Formula; Space group; Case; Theory; Remark; Result
tetragonal Sc5Si2Bi; I4/mcm, No. 140; -; r2SCAN meta-GGA; -; formation energy from the elements -0.75 eV atom⁻¹
tetragonal SrZnAsF; P4/nmm, No. 129; n-type conduction; HSE06 + spin-orbit coupling; -; "Seebeck coefficient at 600 K and a carrier concentration of 1e+18 cm⁻³ -464 uV/K; Seebeck coefficient at 600 K and a carrier concentration of 1e+19 cm⁻³ -271 uV/K; Seebeck coefficient at 600 K and a carrier concentration of 1e+20 cm⁻³ -103 uV/K"
monoclinic TlIn2GaCl4; P2/m, No. 10; -; r²SCAN+rVV10; -; formation energy from the elements -0.92 eV atom⁻¹
tetragonal MnRu3Al2; P4/mmm, No. 123; -; DFT-LDA; not the ground state; "density of states within about 0.2 eV of the Fermi energy 0.680 states/eV per atom; degree of spin polarisation around EF 35.77 %; largest local magnetic moment (spin contribution) 2.231 Bohr magnetons; M_orb for the most magnetic atomic species 0.038 Bohr magnetons"
monoclinic NaMnInBr4; P2_1/m, No. 11; -; r²SCAN+U+rVV10; -; "m*_DOS (electrons) 1.2 m_e; Nc at room temperature 3.1e+19 per cm³; energy distance to the next-lowest conduction band with the same spin orientation 0.02 eV; effective mass of holes 1.4 m_e; DOS effective mass m*_DOS (holes) 2.6 m_e; valence band effective density of states Nv at room temperature 1.1e+20 per cm³"
hexagonal Hf6RuGa2; P-62m, No. 189; -; r2SCAN meta-GGA; -; "Im ε_inter at ħω = 0.5 eV 73; Im ε_inter at ħω = 0.75 eV 48; Im ε_inter at ħω = 1 eV 30; Im ε_inter at ħω = 1.25 eV 26; Im ε_inter at ħω = 1.5 eV 20; Im ε_inter at ħω = 2 eV 16"
monoclinic HfTi3C2Si2; Pm, No. 6; -; r2SCAN meta-GGA; -; "unit-cell parameter a 5.345 Å; cell length b 3.139 Å; cell parameter along the c axis 6.581 Å"
Ta3NbAs4Se4; Pm; -; r2SCAN meta-GGA; without LO-TO splitting; highest-frequency Γ mode without LO–TO splitting 290 cm⁻¹
amorphous Ge46S49Te5; -; -; r²SCAN+rVV10; a learned potential made the glass; "constant-volume specific heat (harmonic approximation, 500 K) 0.434 J g⁻¹ K⁻¹; constant-volume specific heat (harmonic approximation, 600 K) 0.439 J g⁻¹ K⁻¹"
monoclinic K3Sc2InTe6; C2/m, No. 12; -; r²SCAN+rVV10; -; "K 3p orbital occupancy per atom 6.0; centre of gravity of the occupied K 3p states with respect to the top of the valence band -14.03 eV; Sc 3d orbital occupancy per atom 1.6; centre of gravity of the occupied Sc 3d states with respect to the top of the valence band -1.89 eV; In 5s orbital occupancy per atom 1.1; centre of gravity of the occupied In 5s states with respect to the top of the valence band -5.67 eV"
LiTaRuSi; F-43m; -; PET-OMat-S (machine-learned potential); -; frequency of the lowest Γ-point optical mode (negative values denote imaginary frequencies) 213.4 cm⁻¹
monoclinic SrAg2MgF6; P2_1/c, No. 14; -; r2SCAN meta-GGA; -; "EFG Vzz (Ag) -4.10 ×10²¹ V/m²; asymmetry parameter of the electric field gradient at Ag 0.57; EFG Vzz (Sr) 3.34 ×10²¹ V/m²; asymmetry parameter of the electric field gradient at Sr 0.43; modulus of the strontium nuclear quadrupole coupling e²Qq/h 24.7 MHz; maximum strontium nuclear quadrupole resonance (NQR) frequency 4.05 MHz"
monoclinic C6H10S2; P2_1/c, No. 14; -; r²SCAN+rVV10; -; "minimum C–H interatomic distance 1.08 Å; minimum C–S interatomic distance 1.85 Å"
orthorhombic NiAu3Zn; Cmcm, No. 63; -; r2SCAN meta-GGA; -; electronic density of states at the Fermi level N(EF) 0.43 per eV per atom
Th6Mn23-type Hf6Co23; -; -; r2SCAN meta-GGA; -; "shear elastic modulus 93 GPa; modulus of elasticity 238 GPa"
trigonal InAl5N6; P31m, No. 157; -; PET-OMAD-S (machine-learned potential); without LO-TO splitting; highest-frequency Γ mode without LO–TO splitting 747 cm⁻¹
CsMn4AsS3; Cmcm; -; HSE06 hybrid DFT; -; FM stabilisation energy against the most favourable competing order -314.4 meV per magnetic atom
LaPd2Sn2; P4/nmm; -; r2SCAN meta-GGA; -; "EFG Vzz (La) 2.94 ×10²¹ V/m²; asymmetry parameter of the electric field gradient at La 0.00; modulus of the lanthanum nuclear quadrupole coupling e²Qq/h 14.6 MHz; maximum lanthanum nuclear quadrupole resonance (NQR) frequency 3.14 MHz"
orthorhombic LiCaLaS3; Pnma, No. 62; -; r2SCAN meta-GGA; -; "modulus of the calcium nuclear quadrupole coupling e²Qq/h 1.24 MHz; maximum calcium nuclear quadrupole resonance (NQR) frequency 0.258 MHz; EFG Vzz (La) -5.08 ×10²¹ V/m²; asymmetry parameter of the electric field gradient at La 0.75; modulus of the lanthanum nuclear quadrupole coupling e²Qq/h 25.3 MHz; maximum lanthanum nuclear quadrupole resonance (NQR) frequency 5.10 MHz"
RbKNaAlH2F4; P42/mmc; -; r²SCAN+rVV10; -; K0 46 GPa
Cu2CdO4; Fd-3m; -; r²SCAN+U; -; "shear elastic modulus 40 GPa; modulus of elasticity 112 GPa"
triclinic HfZrO4 (101) [baddeleyite (-101)]/monoclinic HfO2 (10-1) junction; -; -; r²SCAN+rVV10 with HSE06 band edges; -; "VBM of the film relative to the substrate 0.04 eV; CBM of the film relative to the substrate -0.26 eV"
Ba4Bi3O10; I4/mmm; (103) surface; r2SCAN meta-GGA; -; surface energy 0.54 J/m^2
Pb2Mo3O8; R3m; -; r2SCAN meta-GGA; -; average volume per atom 14.8 A^3/atom
tetragonal Ba2RhZn3Sn4; P-4m2, No. 115; -; r2SCAN meta-GGA; -; average volume per atom 25.1 A^3/atom
monoclinic Co3FeSe4; Cm, No. 8; -; HSE06 hybrid DFT; -; calculated band-gap energy 1.42 eV
tetragonal KCuO; I4/mmm, No. 139; -; r²SCAN + spin-orbit coupling; "The undoped crystal's own electrons and holes change the coefficient by 10 μV/K or more up to 10¹⁸ per cm³ at 900 K, and the second set's often at heavier doping and lower temperature too. Those values hang on the gap, and on giving electrons and holes the same relaxation time. r2SCAN usually makes a gap too narrow; The holes are so heavy that they may hop rather than move in bands, which the calculation assumes"; "intrinsic a-axis conductivity per unit relaxation time (σa/τ) at T = 900 K 0.0011 ×10¹⁸ per Ω m s; undoped electrical conductivity over relaxation time along the c axis at 900 K 0.00028 ×10¹⁸ per Ω m s"
sulvanite-type copper tantalum sulfide; P-43m, No. 215; vacant sulfur site (Va_S), in the growth limit that most favours this defect; r²SCAN with HSE06 band edges; further charges may be stable; "formation energy in the +1 charge state with the Fermi level at the valence band maximum 2.09 eV; formation energy in the 0 charge state with the Fermi level at the valence band maximum 3.17 eV; formation energy in the -1 charge state with the Fermi level at the valence band maximum 5.56 eV; formation energy in the -2 charge state with the Fermi level at the valence band maximum 8.71 eV"
crystalline Ta3MoC4 deposited on HfSiO4; -; -; r2SCAN meta-GGA; "a learned potential made the glass; this method failed its lab check"; effective work function 4.516 eV
monoclinic RbEu(SO4)2; C2/c, No. 15; -; r2SCAN meta-GGA; -; "S 3p orbital occupancy per atom 1.2; centre of gravity of the occupied S 3p states with respect to the top of the valence band -5.95 eV; O 2p orbital occupancy per atom 4.8; centre of gravity of the occupied O 2p states with respect to the top of the valence band -2.66 eV"
tetragonal BaCa3La6Sc4Mg6Ge10H6; P4mm, No. 99; -; r2SCAN meta-GGA; -; average volume per atom 21.2 A^3/atom
tetragonal MnPt3Zn2; P4/mmm, No. 123; -; r2SCAN meta-GGA; metallic, and in good metals electrons carry most of the heat; "B/G 2.59; longitudinal wave velocity 4.41 km/s; sound velocity vT (shear mode) 2.23 km/s; mean acoustic wave velocity 2.50 km/s; Debye temperature θD 306 K; κL,min 0.84 W/m-K"